First-principles data

When Nd<sub>2</sub>CoMnO<sub>6</sub> [P2<sub>1</sub>/c, No. 14] is calculated with r2SCAN+U, the modulus of elasticity in shear is 78.3 GPa, the Young's modulus (Y) is 204 GPa, the ν is 0.30, the mass density is 7.13 g cm⁻³, the bulk modulus under hydrostatic loading is 172 GPa and the universal anisotropy index A^U is 0.28.
We ran hybrid DFT (HSE06) on an oxygen interstitial (O<sub>i</sub>) in monoclinic scandium(III) oxide (remark: further charges may be stable) and found that its (+2/0) level relative to the valence band maximum is 0.91 eV, its (+2/0) level's depth below the conduction band minimum is 4.31 eV, its (0/-2) level relative to the valence band maximum is 2.41 eV and its (0/-2) level's depth below the conduction band minimum is 2.82 eV.
When BaPd<sub>4</sub>B [Pnma, No. 62] is calculated with DFT (r2SCAN), the modulus of elasticity in shear is 39.9 GPa, the Young's modulus (Y) is 106 GPa, the ν is 0.33, the mass density is 9.12 g cm⁻³, the bulk modulus under hydrostatic loading is 105 GPa and the universal anisotropy index A^U is 0.23.
When Mg14HfNb [Amm2] is calculated with DFT (r2SCAN), the magnitude of the Nb quadrupole coupling constant is 9.28 MHz and the position of the highest-frequency peak in the niobium NQR spectrum is 1.51 MHz.
When Cu<sub>4</sub>TiTe<sub>4</sub> [I-42m, No. 121] is calculated with HISS+SOC, the computed energy band gap is 1.6 eV.
We ran r2SCAN with HSE06 band edges on an oxygen vacancy (VO) in Ag<sub>6</sub>SiO<sub>4</sub>(SeO<sub>4</sub>) [I4<sub>1</sub>/amd, No. 141] (16h site at (0, 0.06, 0.43), in equilibrium with the host's decomposition products) (remark: further charges may be stable) and found that its E<sub>form</sub> (E<sub>F</sub> at midgap) is 0.19 eV.
When AuSn(10-11) on a PbTe(100) substrate is calculated with r2SCAN+rVV10 (remark: this method failed a lab check: work of separation), the work of separation (WoS) is 0.886 J/m^2.
When C<sub>7</sub>H<sub>5</sub>P [Pc, No. 7] (-0.5% strain applied along the [010] axis) is calculated with r2SCAN0 (remark: doubtful: the cell may not be fully relaxed), the computed energy band gap is 4.7 eV.
When holes in Cu<sub>2</sub>GaBSe<sub>4</sub> [I-4, No. 82] is calculated with r2SCAN+SOC, the max. power factor/τ (T = 300 K) is 14 ×10¹⁰ W/(m K² s), the max. power factor/τ (T = 600 K) is 41 ×10¹⁰ W/(m K² s) and the max. power factor/τ (T = 900 K) is 60 ×10¹⁰ W/(m K² s).
We ran r2SCAN+rVV10 on Cs<sub>3</sub>Pb<sub>2</sub>I<sub>2</sub>Br<sub>5</sub> [I4/mmm, No. 139] and found that its energy above the hull (EAH) is 18 meV/atom, its crystal binding energy relative to isolated atoms is 3.06 eV per atom, its mass density is 4.65 g cm⁻³ and its ΔH<sub>f</sub> (incl. SOC) is -1.440 eV per atom.
We ran r2SCAN+rVV10 on the TlCu<sub>3</sub>In<sub>6</sub>GeTe<sub>13</sub> (2-1-13) surface [R3, No. 146] (remark: may be polar) and found that its surface energy per unit area is 0.5 J/m^2.
When C<sub>13</sub>H<sub>11</sub>CuN<sub>3</sub>O<sub>5</sub>S [P1, No. 1] is calculated with r2SCAN+rVV10 shifted to the HSE06 gap, the long-wavelength limit of the optical refractive index n<sub>∞</sub> is 1.77, the ion-clamped dielectric constant is 3.12, the index of refraction at 589 nm is 1.81, the double refraction at long wavelengths is 0.260, the refractive-index anisotropy at 589 nm is 0.293 and the Abbe's number is 23.
We ran r2SCAN+rVV10 on Zr(0001) on a WSi<sub>2</sub>(101) substrate and found that its work of separation (WoS) is 4.22 J/m^2, its minimum interfacial distance is 2.64 Å and its junction contact potential is -0.789 eV.
We ran DFT (PBEsol) on an antimony atom occupying a niobium lattice site (SbNb) in Ta<sub>4</sub>NbCN<sub>4</sub> [P3m1, No. 156] (1/4 substitution) and found that its electronic DOS in a window of about ±0.4 eV centered on the Fermi energy is 0.319 states/eV per atom.
When V8N [P42/mnm] is calculated with linear response in r2SCAN, the λ<sub>e</sub>-ph is 0.63.
When Na<sub>2</sub>LiPuCl<sub>6</sub> [R3, No. 146] is calculated with r2SCAN+rVV10, the magnetic polarization J is 0.24 T.